| Formula | Symmetry | System | Theory | Remark | Result | lab value |
|---|---|---|---|---|---|---|
| Mg5InAl | C2/c | - | r2SCAN | - | n(In 5s) per atom summed over filled states 1.7; EF-referenced center of mass of the occupied In 5s partial DOS -5.75 eV; n(In 5p) per atom summed over filled states 3.5; EF-referenced center of mass of the occupied In 5p partial DOS -2.60 eV; n(Al 3p) per atom summed over filled states 3.4; EF-referenced center of mass of the occupied Al 3p partial DOS -2.51 eV | - |
| ZnInTe | Cm | - | r2SCAN+rVV10 | - | calculated density 5.99 g/cm^3; energy relative to the most stable decomposition products 81 meV atom⁻¹; crystal binding energy relative to isolated atoms 2.55 eV atom⁻¹; electronic density of states at the Fermi level N(EF) 0.16 per eV per atom | - |
| Rb4OSe | P4/mmm | - | SevenNet-0 (machine-learned potential) | - | enthalpy of formation -0.94 eV atom⁻¹ | - |
| SrMoSiO5 | C2/c | - | HSE06 | - | calculated lowest direct bandgap 1.30 eV | - |
| Ba2CaPd4Bi3 | P-4m2 | - | r2SCAN+rVV10 | - | ρλ figure of merit along the worst transport axis 54.0 ×10⁻¹⁶ Ω m² | - |
| vanadium sesquioxide (V2O3) | P21/c | - | r2SCAN+U | - | distance between the nearest vanadium and oxygen atoms 1.92 Å | - |
| Na2S2O6·2H2O(001) | Pnma | top layer 2 H, then O, from the bulk band edges | HSE06 | - | surface ionization potential 8.29 eV | - |
| triclinic CaGe2O5 | - | Ge_i defect | r2SCAN with HSE06 band edges | further charges may be stable | ZPL energy for electron capture by the +3 charge state 2.59 eV; lattice relaxation energy for electron capture by the +3 charge state 1.60 eV; average phonon energy for electron capture in charge state +3 42 meV; classical activation energy for non-radiative electron capture by a centre of charge +3 0.15 eV; free-to-bound emission peak (radiative electron capture, initial q = +3) 0.99 eV; full width at half maximum of the emission band at 300 K for electron capture at charge +3 0.75 eV | - |
| BaCoO2Cl | Cmcm | - | r2SCAN+U | - | electric field gradient Vzz at Ba -1.05 ×10²¹ V/m²; EFG asymmetry parameter η at the Ba site 0.92; Ba quadrupolar coupling magnitude 5.96 MHz; frequency of the uppermost Ba NQR line 3.38 MHz; electric field gradient Vzz at Co 14.9 ×10²¹ V/m²; EFG asymmetry parameter η at the Co site 0.14 | - |
| WSTe/ZrS2 van der Waals heterostructure | - | - | HSE06 with r2SCAN's spin-orbit shift | unreliable, as it has next to no gap | calculated energy gap of ZrS2 1.981 eV; calculated energy gap of WSTe 1.649 eV | - |
| Sc4IrAl | F-43m | - | r2SCAN | - | net magnetization 0.032 T; spin polarization at the Fermi level 36 % | - |
| BiInIrO6 | P-31c | - | r2SCAN | - | electric field gradient Vzz at Bi -6.24 ×10²¹ V/m²; EFG asymmetry parameter η at the Bi site 0.35; Bi quadrupolar coupling magnitude 63.7 MHz; frequency of the uppermost Bi NQR line 10.5 MHz; electric field gradient Vzz at In 6.29 ×10²¹ V/m²; EFG asymmetry parameter η at the In site 0.09 | - |
| ordered Ga0.25Al0.75P0.25As0.75 | Amm2 | (001) biaxial strain, ε = -1.5% | GFN1-xTB (tight binding) | - | volume 21.7 Å^3/atom | - |
| thallium tetrafluoroborate (TlBF4) | Pnma | - | r2SCAN | - | Frohlich constant for electrons 7.64; hole polaron coupling constant (Froehlich alpha) 17.2; mean energy of the longitudinal polar phonons 24 meV | - |
| Co5Ni6Rh | Cmmm | - | r2SCAN | - | ρλ figure of merit along the worst transport axis 8.15 ×10⁻¹⁶ Ω m²; transport spin polarization Pt 44 % | - |
| ordered ZnSn0.5Ge0.5As2 | I-4 | - | r2SCAN | - | maximum TSM electromechanical coupling k² 0.2 %; maximum effective transverse piezoelectric coefficient e31,f 0.14 C/m2; energy harvesting figure of merit in the optimum orientation 0.1 GPa | - |
| BaIn4Sn2 | Cmmm | - | r2SCAN | - | N(EF) 0.45 per eV per atom | - |
| 8H-zinc sulfide | - | - | HSE06 | - | phonon thermal conductivity along a at 300 K from the BTE with HSE06 force constants 31.45 W/(m K); lattice thermal conductivity along the b axis at 300 K from the Boltzmann transport equation with HSE06 31.45 W/(m K); lattice thermal conductivity along the c axis at 300 K (BTE, HSE06) 23.27 W/(m K); Λ50 at 300 K (phonon BTE, HSE06) 326.2 nm; κL,avg (300 K, isotopically pure, BTE, HSE06) 31.27 W/(m K); HSE06-BTE ratio of four-phonon to total scattering for heat-conducting modes at T = 300 K 16.3 % | ZnS (sphalerite, F-43m): thermal conductivity 26.6 W/(m K) (single crystal, 273 K); ZnS (wurtzite, P63mc): thermal conductivity 27 W/(m K) (in the basal plane) |
| CdRuF6 | R-3 | - | HSE06 | - | calculated bandgap energy 2.32 eV | - |
| TlCuCdS2 | P2/c | - | r2SCAN+rVV10 | - | distance between the nearest copper and sulfur atoms 2.13 Å; distance between the nearest cadmium and sulfur atoms 2.59 Å; distance between the nearest thallium and sulfur atoms 3.20 Å | - |
| HfZr2Ge(001) | P42/n | - | PBEsol | - | E_vac − EF 4.16 eV | - |
| ZnAlBS4 | I-4 | - | r2SCAN | - | mean on-site force constant Φii of Zn 113 N/m; mean on-site force constant Φii of Al 209 N/m; mean on-site force constant Φii of B 235 N/m; mean on-site force constant Φii of S 190 N/m | - |
| Cu2ZnSiSe2S2 | C2 | Al_Zn defect | r2SCAN with HSE06 band edges | further charges may be stable | transition level (+/-) above Ev 1.97 eV; transition level (+/-) below Ec 0.09 eV | - |
| BaMg2MnH8 | P-3m1 | - | r2SCAN | - | average Ba Bader charge 1.49 e; average Mg Bader charge 1.68 e; average Mn Bader charge 0.43 e; average H Bader charge -0.66 e | - |